Computed values

With SevenNet-l3i5 (machine-learned potential), we obtain for BaLi2SiTe3Se in Cm, #8 a volume of the conventional unit cell of 489.6 Å³ and a number of formula units Z of 2. With r²SCAN, we obtain for VCo3Pd2 in P-62m, #189 a volume of the conventional unit cell (6 atoms) of 76.56 Å³. With optPBE-vdW, we obtain for ditungsten trinitride (W2N3) in P6_3/mmc, #194 a volume of the conventional unit cell (Z = 2) of 116.5 Å³. With r²SCAN+rVV10, we obtain for RbGe3As3 in Pnma, #62 a volume of the conventional unit cell (Z = 4) of 730.8 Å³. Calculations on BAlN2 in P4/mmm, #123 with PBEsol yield a volume of the conventional unit cell of 27.95 Å³ and a number of formula units Z of 1. With PBEsol, we obtain for MoO3 in P63 a volume of the conventional unit cell (Z = 2) of 97.08 Å³ and a volume per atom of 12.13 Å³. With r²SCAN+U, we obtain for BeFeGeO4 in R3, #146 a volume of the conventional unit cell (hexagonal axes) of 1449 Å³ and a number of formula units Z of 18. With r²SCAN+rVV10, we obtain for HgAlSiSb3 in Pm, #6 a volume of the conventional unit cell of 2173 Å³ and a number of formula units Z of 13.